Computed values

TiSnO<sub>3</sub> (P6<sub>3</sub>22, hexagonal); r2SCAN meta-GGA; magnetic moment 0.00 μB per formula unit
hafnium trihydride (HfH<sub>3</sub>) (Pm-3n, cubic); r2SCAN meta-GGA; magnetic moment 0.00 μB per formula unit
Ba<sub>2</sub>Eu<sub>3</sub>Cu<sub>2</sub>Mn<sub>2</sub>O<sub>12</sub> (I4/mmm, tetragonal); r²SCAN+U; magnetic moment 0.41 μB per formula unit
Li<sub>2</sub>CuN (P6<sub>3</sub>/mmc, hexagonal); r²SCAN+rVV10; magnetic moment 0.00 μB per formula unit
HfVS<sub>2</sub>Te<sub>2</sub> (P-3m1, trigonal); rVV10 (remark: another spin order may be lower); magnetic moment 1.30 μB per formula unit
PtCo2PdNi4 (P-4m2); optPBE-vdW (remark: another spin order may be lower); magnetic moment 6.75 μB per formula unit
ThVN<sub>3</sub> (R3c, rhombohedral); r2SCAN meta-GGA; magnetic moment 0.00 μB per formula unit
Sr<sub>2</sub>GdSbO<sub>6</sub> (P2<sub>1</sub>/c, monoclinic); r2SCAN meta-GGA (remark: the magnetic order is undecided); magnetic moment 0.00 μB per formula unit
MnCuCdAl (P4mm, tetragonal); DFT (PBEsol) (remark: another spin order may be lower); magnetic moment 2.62 μB per formula unit
Cs2CdCl4 (P21/m); DFT (PBE); magnetic moment 0.00 μB per formula unit
Ca2AuGa5 (Amm2); r2SCAN meta-GGA; magnetic moment 0.00 μB per formula unit
TiTaO<sub>4</sub> (P-4m2, tetragonal); DFT (PBEsol) (remark: another spin order may be lower); magnetic moment 0.91 μB per formula unit
ABW-type RbAlSiO<sub>4</sub>; r²SCAN+rVV10; magnetic moment 0.00 μB per formula unit
δ-molybdenum mononitride (P6<sub>3</sub>mc, hexagonal); SCAN; magnetic moment 0.00 μB per formula unit
LuRuH (P4/mmm); r²SCAN+rVV10; magnetic moment 0.00 μB per formula unit
Hf<sub>3</sub>MoN<sub>6</sub> (Ia-3, cubic); r2SCAN meta-GGA; magnetic moment 0.00 μB per formula unit
ThCCl (C2/m); r²SCAN+D4; magnetic moment 0.00 μB per formula unit
FeCo<sub>2</sub>B (Pnma, orthorhombic); BEEF-vdW; magnetic moment 4.82 μB per formula unit
LiNi<sub>15</sub>Th<sub>16</sub>N<sub>32</sub> (I4/m, tetragonal); r2SCAN meta-GGA; magnetic moment 0.00 μB per formula unit
Co2AgCu (P4mm); HSEsol (remark: doubtful: the cells may be in different spin or electronic states, so their differences needn't come from the stated change; another spin order may be lower); magnetic moment 3.82 μB per formula unit
Lu<sub>2</sub>MnCo<sub>5</sub>B<sub>2</sub> (P4/mbm, tetragonal); r2SCAN meta-GGA (remark: the magnetic order is undecided); magnetic moment 0.00 μB per formula unit
Co<sub>2</sub>Au<sub>3</sub>In<sub>2</sub>Bi (Pmm2, orthorhombic); r2SCAN meta-GGA (remark: another spin order may be lower); magnetic moment 3.46 μB per formula unit
AlAsO3 (Pnma); HSE06 hybrid DFT; magnetic moment 0.00 μB per formula unit
Tb<sub>5</sub>BS<sub>4</sub> (I4/m, tetragonal); r²SCAN+rVV10 (remark: 4f moments left out); magnetic moment 0.00 μB per formula unit
Mg<sub>2</sub>GeSe<sub>3</sub> (Imm2, orthorhombic); r²SCAN+rVV10; magnetic moment 0.00 μB per formula unit
LuNi<sub>7</sub>O<sub>12</sub> (Im-3, cubic); r²SCAN+U; magnetic moment 7.0 μB per formula unit
B2 CeMg; DFT (PBE); magnetic moment 0.00 μB per formula unit
AgAl4Co4Ru (P2/m, No. 10); r2SCAN meta-GGA (remark: another spin order may be lower); magnetic moment 7.22 μB per formula unit
Fe<sub>2</sub>Ni<sub>2</sub>Ir (C2, monoclinic); r2SCAN meta-GGA; magnetic moment 7.98 μB per formula unit
U<sub>3</sub>TiSb<sub>5</sub> (P6<sub>3</sub>/mcm, hexagonal); r2SCAN meta-GGA (remark: the magnetic order is undecided); magnetic moment 8.06 μB per formula unit
pyrochlore sodium antimonate; r2SCAN meta-GGA; magnetic moment 0.00 μB per formula unit
vanadium monosulfide (VS) (P6<sub>3</sub>mc, hexagonal); r2SCAN meta-GGA (remark: other calculations of this phase find no net moment); magnetic moment 3.0 μB per formula unit